## Co2Al2Ge (P-3m1)
r2SCAN meta-GGA results
Ge 4p orbital occupancy per atom: 2.9
Ge 4p-band center vs. EF (occupied states): -4.43 eV

## Ca2MgPd3Sb4 (P-4m2)
r2SCAN meta-GGA results
Pd 4d orbital occupancy per atom: 9.5
Pd 4d-band center vs. EF (occupied states): -3.20 eV
Sb 5s orbital occupancy per atom: 1.7
Sb 5s-band center vs. EF (occupied states): -9.61 eV
Sb 5p orbital occupancy per atom: 3.9
Sb 5p-band center vs. EF (occupied states): -3.21 eV

## LaNi (Cmcm)
r2SCAN meta-GGA results
La 5d orbital occupancy per atom: 2.4
La 5d-band center vs. EF (occupied states): -1.98 eV
La 4f orbital occupancy per atom: 0.2
La 4f-band center vs. EF (occupied states): -1.55 eV
Ni 3d orbital occupancy per atom: 8.9
Ni 3d-band center vs. EF (occupied states): -1.81 eV

## C28H16Cd2N4O8 (P-1)
r²SCAN+rVV10 results
N 2p orbital occupancy per atom: 3.4
occupied N 2p band centre relative to the VBM: -5.47 eV
H 1s orbital occupancy per atom: 0.7
occupied H 1s band centre relative to the VBM: -6.37 eV
Cd 4d orbital occupancy per atom: 10
occupied Cd 4d band centre relative to the VBM: -6.65 eV